First-principles data

Compound; Symmetry; System; Method; Minimum optical phonon frequency ω_min at the Γ point (imaginary modes negative) [cm⁻¹]
delafossite CuAlO2; R-3m; +0.5% biaxial strain in the (0001) plane; rigid-ion Morse (force field); -81.82